Task: estimate the r2SCAN+rVV10 result for C18H14Cl2CoN2 (space group P2/c).
Answer: total magnetic moment 0.00 μB per formula unit

Task: estimate the r²SCAN result for Fe2Co4SiAs (space group P4/mmm).
Answer: net magnetic moment 12.83 μB/formula unit

Q: What does GGA-PBEsol give for HoCo3B2 (space group P6/mmm) (remark: 4f moments left out)?
A: The total spin moment is 0.00 μB/formula unit.

Task: estimate the r²SCAN result for Sm2Hf2O7 pyrochlore (remark: 4f moments left out).
Answer: magnetic moment 0.00 μB/formula unit